r2SCAN meta-GGA gives rhombohedral Sn2AuP (space group R3m, No. 160) an energy above the hull (EAH) of 122 meV atom⁻¹, a cohesive energy of the solid of 3.31 eV/atom, a density of states at the Fermi level of 0.32 per eV per atom, a γ_band of 3.00 mJ/(mol K²), a calculated density of 8.61 g/cm^3 and a SOC-corrected formation energy of 0.035 eV/atom.